formula, symmetry, system, functional, remark, result
strontium lead tungsten oxide (SrPbW2O8), No. 82, -, AK13, -, harmonic average of the effective mass of holes over crystal directions 2.521 m₀
intermetallic Ba7Mg2Au2, No. 65, -, r²SCAN, -, mean atoms-in-molecules (AIM) charge on Ba 0.92 e; mean atoms-in-molecules (AIM) charge on Mg -1.31 e; mean atoms-in-molecules (AIM) charge on Au -1.92 e
P-4m2 Ga2AsP(112) [zincblende (110)] on Ia-3 Y2O3(110), -, -, r²SCAN+rVV10, -, work of separation 1.43 J m-2; shortest nearest-neighbour distance across the interface 1.92 Å; dipole potential step across the interface 2.90 eV
Hf2N2Se, No. 194, -0.75% biaxial strain parallel to (0001), PET-OMat-S (machine-learned potential), -, frequency of the lowest Γ-point optical mode (negative values denote imaginary frequencies) 51.58 cm^-1
barium bismuth oxide (Ba5Bi2O2), No. 123, p-type conduction, HSE06+SOC, -, "max. power factor/τ (Seebeck magnitude ≥ 100 μV/K, T = 600 K) 8.0 ×10¹⁰ W/(m K² s)"
ZnInGaTeSe3, No. 1, -, r²SCAN+SOC, -, carrier concentration n = p in the undoped material at 900 K 3.3e+15 per cm³
AgAlSnTe4, I-4, at 300 K, r²SCAN+rVV10, -, lattice thermal conductivity 2.2 W m⁻¹ K⁻¹; lattice thermal conductivity without isotope scattering 2.2 W m⁻¹ K⁻¹; lattice thermal conductivity κL for 100 nm grains 1.3 W m⁻¹ K⁻¹; phonon thermal diffusivity 1.8 mm²/s; volumetric specific heat at constant volume 1.20 MJ/(m³ K); heat-capacity-weighted mean anharmonic linewidth relative to frequency (%) 1.6
gallium chromium vanadium selenide (GaCr2V2Se8), No. 44, -, r²SCAN, -, local magnetic moment on Cr 2.86 μB; local magnetic moment on V 1.70 μB
intermetallic ZrNbW, No. 74, -, r²SCAN, "metallic, and in good metals electrons carry most of the heat", electronic thermal conductivity from the Wiedemann–Franz law at 300 K 17 W m⁻¹ K⁻¹; K/G 3.07; longitudinal speed of sound 4.95 km/s; shear-wave speed cs 2.36 km/s; average sound velocity 2.65 km/s; characteristic Debye temperature Θ 295 K; minimal lattice thermal conductivity (k_min) 0.75 W m⁻¹ K⁻¹
V3PtN, Pmmm, -, r²SCAN, -, ρλ product along the least favorable axis 24.3 ×10⁻¹⁶ Ω m²
Tl2AgCuBr5, Cmc21, -, r²SCAN+U+rVV10, -, distance between the nearest copper and bromine atoms 2.41 Å; distance between the nearest silver and bromine atoms 2.75 Å; distance between the nearest thallium and bromine atoms 3.17 Å
bismuth zirconium oxide (BiZrO4), No. 2, -, r²SCAN, -, C45 -4.3 GPa; C46 24.1 GPa; C56 17.8 GPa
paramontroseite VO2, -, -, r²SCAN+U shifted to the HSE06 gap, -, calculated absorption threshold measured from the band-gap energy 0.32 eV; direct absorption onset at α = 10 μm⁻¹ 2.79 eV; direct absorption coefficient at 589 nm 0.00 per μm; ideal PCE at 0.5 μm absorber thickness (direct transitions only) 7.9 %
strontium copper manganese oxide (SrCu3Mn4O12), No. 204, absolute temperature 300 K, r²SCAN+U, -, 50% thermal conductivity accumulation frequency 75 cm^-1; 90% thermal conductivity accumulation frequency 239 cm^-1
barium indium chromium telluride (Ba2InCrTe5), No. 36, -, r²SCAN+rVV10, -, maximum spin moment within an atomic sphere 3.32 μB; stabilization energy of the best altermagnetic state over the best competing magnetic state -1.8 meV per magnetic atom
tin silicide (SnSi7), No. 121, -2% biaxial strain parallel to (001), HSE, -, calculated E_gap 0.79 eV
intermetallic BaCu3, No. 166, -, r²SCAN, -, Ba 5d projected DOS at the Fermi level (states/eV per Ba atom) 0.64; Cu 3d projected DOS at the Fermi level (states/eV per Cu atom) 0.10
VZnAl2, P4/mmm, -, r²SCAN, "metallic, and in good metals electrons carry most of the heat", K/G 1.27; longitudinal speed of sound 6.75 km/s; shear-wave speed cs 4.18 km/s; average sound velocity 4.61 km/s; characteristic Debye temperature Θ 563 K; minimal lattice thermal conductivity (k_min) 1.4 W m⁻¹ K⁻¹
intermetallic TiCrMn2, No. 123, -, r²SCAN, -, G-modulus 66.1 GPa; Young modulus 154 GPa; Poisson ratio 0.17; D_calc 6.09 g/cm^3; bulk modulus B 77.0 GPa; A^U 0.55
cesium rubidium niobium iodide (CsRbNbI6), No. 5, -, r²SCAN+rVV10, -, electron effective mass mn* (density of states) 1.2 m₀; NC (300 K) 3.3e+19 per cm³; spacing of the two lowest conduction bands in the spin channel of the CBM 0.02 eV; energy offset to the CBM of the other spin channel 0.50 eV; effective mass of holes 6.2 m₀; mh* (DOS) 4.8 m₀
C11H11BF2O3S, No. 2, -, r²SCAN+rVV10, -, average volume per atom 9.7 Å³/atom
Mg3ZnS2Te2, Pmm2, -, r²SCAN, -, conduction-band effective mass 0.25 m₀
GdOs2CP, No. 63, -, r²SCAN, -, C44 56.0 GPa; C55 75.9 GPa; C66 77.3 GPa
intermetallic MnFe3Ga2, No. 15, -, r²SCAN, -, net magnetization 1.66 μB per atom